DFT results

With PET-OMat-S (machine-learned potential), we obtain for Ba3SrAg4Se6 [Cm] a minimum optical phonon frequency ω_min at the Γ point (imaginary modes negative) of 34.03 cm^-1.
Calculations on Cu2CoSiO5 [C2/m] with r2SCAN+U (remark: without LO-TO splitting) yield an ω_max(Γ) of 966 cm^-1.
With DFT (r2SCAN), we obtain for YPtAg2 [I4/mmm] an EFG V_zz (Y) of 2.96 ×10²¹ V/m², a quadrupole asymmetry parameter for yttrium of 0.00, an EFG V_zz (Ag) of -0.80 ×10²¹ V/m² and a quadrupole asymmetry parameter for silver of 0.00.
Calculations on Sc6As2P3Se [C2/m] with DFT (r2SCAN) yield a Bader volume averaged over Sc sites of 10.8 Å^3, a Bader volume averaged over As sites of 29.4 Å^3, a Bader volume averaged over P sites of 27.7 Å^3 and a Bader volume averaged over Se sites of 28.5 Å^3.